First-principles data

| Formula | Symmetry | Functional | Result |
|---|---|---|---|
| Y2Ni2Te | P-6m2 | SevenNet-0 (machine-learned potential) | cell volume V (5 atoms) 112.1 Å³; volume per atom 22.43 Å³ |
| ScWN3 | R3c | r²SCAN | unit cell volume (hexagonal axes) 346.8 Å³; number of formula units Z 6 |
| HfZr3C2Si2 | Pm | MACE-MPA-0 (machine-learned potential) | volume of the unit cell 116.5 Å³; number of atoms in the cell 8 |
| KSrIrH6 | F-43m | LDA | volume of the conventional unit cell 436.6 Å³; number of formula units Z 4; volume per atom 12.13 Å³ |
| BaBeNpN3 | Cmcm | r²SCAN | unit cell volume 360.0 Å³; number of atoms in the cell 24 |
| SnF3 | Fm-3m | GGA-PBEsol | volume of the unit cell 651.8 Å³; number of formula units Z 8 |
| Sr2Au2PAs | P-6m2 | PBEsol+D3 | unit cell volume 137.1 Å³; number of formula units Z 1 |
| double perovskite Sr2CeIrO6 | - | MACE-MPA-0 (machine-learned potential) | cell volume V (Z = 2) 288.0 Å³; volume per atom 14.40 Å³ |
| KRu4O8 | I4/m | r²SCAN | volume of the conventional unit cell (26 atoms) 307.3 Å³ |
| ScFeB2 | Pnma | r²SCAN | conventional cell volume 162.9 Å³; number of atoms in the cell 16 |
| CsAcO2 | P4/nmm | r2SCAN+rVV10 | unit cell volume (8 atoms) 206.8 Å³ |
| YP5 | P21/m | GGA-PBEsol | unit cell volume (12 atoms) 234.3 Å³ |
| GeO2 | Pccn | r²SCAN | unit-cell volume (Z = 8) 385.6 Å³ |
| SrCaAu2P2 | Imm2 | LDA | unit-cell volume 503.2 Å³; number of formula units Z 4; volume per atom 20.97 Å³ |
| Y2NiPt3Ga4 | P-4m2 | r²SCAN | unit cell volume 178.5 Å³; number of atoms in the cell 10 |
| MoCoGa | I4mm | GGA-PBEsol | cell volume V 77.06 Å³; number of formula units Z 2 |